Computed values

1. MnIr5Al4 (P4/mmm): r²SCAN DOS at EF with SOC 0.15 per eV per atom, E_coh with spin-orbit coupling 5.86 eV per atom
2. monoclinic Tl8Br3Cl4 (C2/m): r2SCAN+rVV10 DOS at EF with SOC 0.20 per eV per atom
3. orthorhombic HfTi3P (Pnma): r²SCAN DOS at EF with SOC 0.78 per eV per atom, E_coh with spin-orbit coupling 5.35 eV per atom
4. SrAu2Zn6 (P4/mmm): r²SCAN DOS at EF with SOC 0.28 per eV per atom
5. tetragonal W2MnB2 (P4/mbm): r²SCAN DOS at EF with SOC 0.34 per eV per atom, E_coh with spin-orbit coupling 6.58 eV per atom
6. tetragonal SrNiIrSn2 (P4/nmm): r²SCAN DOS at EF with SOC 0.59 per eV per atom
7. orthorhombic NbMoPt4 (Pmmm): r²SCAN DOS at EF with SOC 0.55 per eV per atom
8. orthorhombic WCr2B4 (Immm): r²SCAN DOS at EF with SOC 0.29 per eV per atom, E_coh with spin-orbit coupling 5.97 eV per atom
9. cubic ZrIrPdZn (F-43m): r²SCAN DOS at EF with SOC 0.54 per eV per atom
10. monoclinic Sc6Ge2SbSe3 (C2/m): r²SCAN DOS at EF with SOC 0.21 per eV per atom
11. monoclinic Y3IrZn3 (C2/m): r²SCAN DOS at EF with SOC 0.76 per eV per atom, E_coh with spin-orbit coupling 3.81 eV per atom
12. trigonal Ba6NiPt (P-31c): r²SCAN DOS at EF with SOC 0.69 per eV per atom
13. tetragonal MgSn2 (I41/amd): r²SCAN DOS at EF with SOC 0.45 per eV per atom
14. orthorhombic TaNb2Si6 (C222): r²SCAN DOS at EF with SOC 0.33 per eV per atom, E_coh with spin-orbit coupling 5.86 eV per atom
15. Pt12In3Bi (P4/mmm): r²SCAN DOS at EF with SOC 0.43 per eV per atom
16. tetragonal Zr4SiTe2 (I4/mcm): r²SCAN DOS at EF with SOC 0.60 per eV per atom
17. La2In2Sn (Cmcm): r²SCAN DOS at EF with SOC 0.50 per eV per atom
18. monoclinic Nb2PtSe6 (C2/m): r2SCAN+rVV10 DOS at EF with SOC 0.35 per eV per atom
19. triclinic In3GaSn3 (P-1): r²SCAN DOS at EF with SOC 0.47 per eV per atom
20. hexagonal AgAu6Sn (P-6m2): r²SCAN DOS at EF with SOC 0.26 per eV per atom
21. AuZn5 (Cm): r²SCAN DOS at EF with SOC 0.18 per eV per atom
22. tetragonal Ba3Ir4Ge16 (I4/mmm): r²SCAN DOS at EF with SOC 0.44 per eV per atom
23. CaLa2Ni3Pt6 (R-3m): r²SCAN DOS at EF with SOC 0.51 per eV per atom, E_coh with spin-orbit coupling 5.30 eV per atom
24. monoclinic TiMnAu6 (C2/m): r²SCAN DOS at EF with SOC 0.43 per eV per atom
25. PuOs2Si2 (I4/mmm): r²SCAN DOS at EF with SOC 0.75 per eV per atom
26. tetragonal Hf4PtAg (P4/mmm): r²SCAN DOS at EF with SOC 0.54 per eV per atom
27. tetragonal MnRhAu2 (I-4m2): r²SCAN DOS at EF with SOC 0.61 per eV per atom
28. SrRu4Sb12 (Im-3): r²SCAN DOS at EF with SOC 0.45 per eV per atom
29. hexagonal Nb4SnC2P (P-6m2): r²SCAN DOS at EF with SOC 0.43 per eV per atom
30. tetragonal Ti4Ir5Cu (P4/mmm): r²SCAN DOS at EF with SOC 0.67 per eV per atom, E_coh with spin-orbit coupling 6.22 eV per atom
31. monoclinic Ba12Pt5Ag (C2/m): r2SCAN+rVV10 DOS at EF with SOC 0.55 per eV per atom
32. trigonal W2MoTe2Se2S2 (P3m1): r2SCAN+rVV10 DOS at EF with SOC 0.04 per eV per atom